Simulation summary

r²SCAN run on AlZn3Mg2 (space group R-3m, no. 166) finished: density of states within about 0.4 eV of the Fermi level = 0.307 states/eV per atom
r²SCAN run on Ag2SrBaAsSb (space group Imm2, no. 44) finished: density of states within about 0.4 eV of the Fermi level = 0.051 states/eV per atom, energy of mixing from Ba2Ag2AsSb and Sr2Ag2AsSb in the P-6m2 structure = 8.397 meV/atom
r²SCAN run on Nb5As4 (space group I4/m) finished: density of states within about 0.4 eV of the Fermi level = 0.408 states/eV per atom
r²SCAN run on Sn2Cu4AgPd (space group Pm, no. 6), point defect Sn_Cu× (site 1 of 4), simulation box of 32 atoms finished: density of states within about 0.4 eV of the Fermi level = 0.265 states/eV per atom